First-principles data

- Ta3ZrW2 in P4/mmm, +1% strain applied along the [001] axis: WC density of states within about 0.2 eV of the Fermi level 0.975 states/eV per atom
- Ni(SO4)2 in R3: r2SCAN+U elastic constant (C15) 2.1 GPa
- HoRhGe in Pnma: DFT-r2SCAN field gradient Vzz (Rh) 5.23 ×10²¹ V/m², field gradient's asymmetry (Rh) 0.46, field gradient Vzz (Ge) 3.67 ×10²¹ V/m², field gradient's asymmetry (Ge) 0.47, quadrupole coupling size (Ge) 17.4 MHz, highest NQR line (Ge) 2.85 MHz
- Sr2RhSi3 in Fmmm: DFT-r2SCAN bulk modulus 68 GPa
- Ca5Al2Sb6 in Pbam, Te replacing Sb (TeSb), lattice site 4h, frac. coords 0.16 0.09 0.5, in the growth limit where the defect forms most readily: r2SCAN+rVV10 with HSE06 band edges (remark: further charges may be stable) formation energy with Fermi level at valence band top (charge +1) 0.44 eV, formation energy with Fermi level at valence band top (charge -1) 1.80 eV
- MgIrTaO6 in P42nm: r2SCAN shifted to the HSE06 gap refractive index at long wavelengths 2.66, electronic permittivity 7.08, refractive index at 589 nm 3.34, birefringence at long wavelengths 0.013, birefringence at 589 nm 0.025, onset of direct absorption at 1 per μm 1.65 eV
- Mg4PtAu in P4/mmm: DFT-r2SCAN shear modulus 20.8 GPa, Young's modulus 56.4 GPa, Poisson ratio 0.36, density 6.46 g/cm³, hydrostatic bulk modulus 66.7 GPa, universal anisotropy index 0.17
- a-Si0.61Ba0.39O1.61: r2SCAN+rVV10 (remark: a learned potential made the glass) harmonic heat capacity (100 K) 0.217 J/(g K), harmonic heat capacity (150 K) 0.299 J/(g K), harmonic heat capacity (200 K) 0.364 J/(g K), harmonic heat capacity (250 K) 0.416 J/(g K), harmonic heat capacity (300 K) 0.458 J/(g K), harmonic heat capacity (400 K) 0.521 J/(g K)
- Rh3Co5 in I-4m2: SOGGA density of states within about 0.4 eV of the Fermi level 1.467 states/eV per atom, spin polarisation near the Fermi level -29.49 %, largest spin moment on one atom 1.758 μB
- In3Ge in I4/mmm: DFT-HSE06 (remark: doubtful: it relaxed to a cell whose proportions differ from the given one's by over 8%) lowest optical phonon at the zone centre (negative if imaginary) 32.70 cm⁻¹
- TiV2Fe3 in P4/mmm: DFT-r2SCAN log moment slope with log volume 2.34, hydrostatic bulk modulus 116 GPa
- Rb2LiGaF6 in Fm-3m: DFT (LDA) calculated smallest direct gap 6.225 eV